DFT results

LiGeNbO5 (space group Pnma, no. 62), electron transport by HSE06+SOC => (S²σ/τ)_max at T = 300 K 14 ×10¹⁰ W/(m K² s), (S²σ/τ)_max at T = 600 K 22 ×10¹⁰ W/(m K² s), (S²σ/τ)_max at T = 900 K 29 ×10¹⁰ W/(m K² s)
Ba2HfTe2S2 (space group I4/mmm, no. 139), p-type carriers by HSE06+SOC => maximum power factor per unit relaxation time (PF/τ) for Seebeck magnitudes ≥ 100 μV/K at 300 K 3.9 ×10¹⁰ W/(m K² s)